Calculated properties

1. LiTlMoO4 in Cm: r²SCAN shifted to the HSE06 gap refractive index at long wavelengths 1.93, electronic permittivity 3.71, refractive index at 589 nm 1.98, birefringence at long wavelengths 0.011, birefringence at 589 nm 0.014, Abbe number 25
2. LaPdSn in Pnma, (001) surface, 7.9 Å film: r²SCAN density of states within about 0.2 eV of the Fermi level 0.646 states/eV per atom
3. monoclinic ZrSe3(001)/rhombohedral Y6WO12(10-11) heterostructure: r²SCAN+rVV10 with HSE06 band edges valence offset (film less substrate) 2.60 eV, conduction offset (film less substrate) -0.872 eV
4. Li2PbTeO6 in R3: r²SCAN electron mass (in the ab plane) 0.55 m_e, electron mass (along c) 0.43 m_e
5. Y3MgAl in Cmcm, no. 63: r²SCAN quadrupole coupling size (Al) 0.277 MHz, highest NQR line (Al) 0.082 MHz
6. Mg2AgAu5 in I4/mmm, no. 139: r²SCAN mean interband ε2 from 800 to 2500 nm 15
7. P-6m2 WN(10-12) on Cmc21 BaZnF4(010): r²SCAN+rVV10 shortest distance across 2.13 Å, interface dipole 1.57 eV
8. Ca2MgSi3 in R-3m, no. 166: GGA-PBEsol density of states within about 0.2 eV of the Fermi level 0.325 states/eV per atom, shear modulus (Hill average) 38.90 GPa, Young's modulus (Hill average) 96.33 GPa, elastic constant C11 102.2 GPa, elastic constant C12 35.98 GPa, elastic constant C13 31.53 GPa
9. Li4SeO5 in C2/c, (001) surface, ending in Li over O and Li: r²SCAN surface energy 0.70 J/m2
10. Tl3In3SnI8 in R-3m: r²SCAN+rVV10 formation energy -0.56 eV/atom
11. Bi3Fe2SbO10 in Pnnm, no. 58: r²SCAN+U+rVV10 largest atomic moment 4.00 μB, magnetisation 0.00 T, lead of parallel spins over the best other order -15.1 meV per magnetic atom
12. TaNb2Si2 in P4/mbm, no. 127: r²SCAN elastic constant (C11) 382 GPa, elastic constant (C12) 146 GPa, elastic constant (C13) 131 GPa, elastic constant (C33) 322 GPa, elastic constant (C44) 142 GPa, elastic constant (C66) 130 GPa
13. BaMgAsF in P4/nmm, no. 129, conduction electrons: HSE06 + spin-orbit coupling Seebeck coefficient at 900 K (doping 1e+18 per cm³) -554 μV/K, Seebeck coefficient at 900 K (doping 1e+19 per cm³) -357 μV/K, Seebeck coefficient at 900 K (doping 1e+20 per cm³) -177 μV/K
14. KGdHgSe3 in Cmcm, no. 63: r²SCAN+rVV10 Neel temperature 2.2 K, mean field temperature 5.9 K, Curie Weiss temperature -6.9 K, magnon bandwidth 0.44 meV, fastest magnon speed 0.23 km/s
15. β-RbSmMo2O8: r²SCAN quadrupole coupling size (Mo) 4.45 MHz, highest NQR line (Mo) 1.31 MHz
16. cubic OsSi(100)/trigonal BaMg2Sb2(10-11) heterostructure: r²SCAN+rVV10 with HSE06 band edges valence offset (film less substrate) 0.29 eV, conduction offset (film less substrate) -0.08 eV
17. La6Au2N in P2_1/c, no. 14: r²SCAN electrons outside the atoms per formula unit 0.22
18. Sr2ZnSi2O7 in P-42_1m, no. 113, aluminum substituting for silicon: r²SCAN with HSE06 band edges (remark: further charges may be stable) transition level above valence band (0/-1) 1.59 eV, transition level below conduction band (0/-1) 4.22 eV
19. 211 MAX phase V2AlC, +1.5% (10-10) biaxial strain: r²SCAN lattice constant c 13.31 Å, density 4.839 g/cm³, mean distance to the nearest neighbour 2.197 Å, shortest distance from V to its first shell of neighbours 2.009 Å, longest distance from V to its first shell of neighbours 2.027 Å, strain normal to the (10-10) plane -0.823 % [observed: unstrained V2AlC (211 MAX phase, P63/mmc): density 4.8 g/cm³; unstrained V2AlC (MAX phase, P63/mmc): c = 13.15 Å]
20. Mg7Rh2Sn2 in Immm, no. 71: r²SCAN (remark: metallic, and in good metals electrons carry most of the heat) longitudinal sound speed 4.61 km/s, transverse sound speed 2.38 km/s, mean sound speed 2.66 km/s, Debye temperature 294 K, minimum lattice thermal conductivity 0.72 W/(m K)
21. Sr2Co2As2N in C2/m, no. 12: r²SCAN shear modulus 38.2 GPa, Young's modulus 95.5 GPa, Poisson ratio 0.25, density 5.73 g/cm³, hydrostatic bulk modulus 63.4 GPa, universal anisotropy index 0.90
22. La3Ag2Al7 in R-3m: r²SCAN interband ε2 (0.5 eV) 48, interband ε2 (0.75 eV) 36, interband ε2 (1 eV) 40, interband ε2 (1.25 eV) 36, interband ε2 (1.5 eV) 33, interband ε2 (2 eV) 31
23. Cs3Rb2(O2)4 in C2/m, no. 12: HSE sizes of the largest moments within atomic spheres (O) 0.32 μB
24. NbNi7As2 in I4/mmm, no. 139: r²SCAN resistivity times mean free path along worst axis 54.1 ×10⁻¹⁶ Ω m², spin polarisation of current 21 %
25. K2TaBiO6 in Fm-3m: GGA-PBEsol (remark: doubtful) hole mass (harmonic mean over directions) 1.421 m_e
26. NdPaC2 in P2/m: HSE (remark: 4f moments left out; the magnetic order is undecided) magnetic moment 0.08 μB/atom
27. Ba2CdAs2 in Cmc2_1, no. 36, conduction electrons: r²SCAN + spin-orbit coupling (remark: The undoped crystal's own electrons and holes change the coefficient by 10 μV/K or more up to 10¹⁸ per cm³ at 900 K, and the second set's often at heavier doping and lower temperature too. Those values hang on the gap, and on giving electrons and holes the same relaxation time. r2SCAN usually makes a gap too narrow. HSE06 gives these bands a gap of 1.03 eV) Seebeck coefficient at 900 K (doping 1e+18 per cm³) -423 μV/K, Seebeck coefficient at 900 K (doping 1e+19 per cm³) -262 μV/K, Seebeck coefficient at 900 K (doping 1e+20 per cm³) -128 μV/K
28. Sr2Au6Ga in Fm-3m, no. 225: r²SCAN nearest neighbours (Au–Ga) 2.58 Å, nearest neighbours (Sr–Au) 3.30 Å
29. UPSe in P4/nmm, no. 129: r²SCAN nearest neighbours (P–P) 2.76 Å, nearest neighbours (U–Se) 2.93 Å
30. Mg2Pd3Si2 in R3m, no. 160: r²SCAN daylight through a 10 nm film 52 %, width of hyperbolic range 0.00 eV, mean interband ε2 from 800 to 2500 nm 28
31. YPd6Zn5 in Cmmm, no. 65: PET-MAD-S 1.6 (machine-learned potential) shear modulus (Hill average) 37.40 GPa, Young's modulus (Hill average) 101.7 GPa, Poisson's ratio (Hill average) 0.359, longitudinal speed of sound in a polycrystal 4.210 km/s, transverse speed of sound in a polycrystal 1.972 km/s, elastic Debye temperature 267.0 K
32. AgScSO5 in C2/c, no. 15: r²SCAN lowest optical phonon at the zone centre (negative if imaginary) -31.96 cm⁻¹, mean electronic relative permittivity 3.427, long-wavelength refractive index (mean over directions) 1.851